Simulation summary

With DFT-r2SCAN, we obtain for SrCa3Ga4 in P4/mmm, no. 123 (remark: metallic, and in good metals electrons carry most of the heat) a K/μ of 1.52, a longitudinal sound velocity v_L of 4.33 km/s, a transverse sound velocity of 2.57 km/s, a Debye-averaged speed of sound of 2.84 km/s, a Debye characteristic temperature of 287 K and a κ_min of 0.61 W/(m K).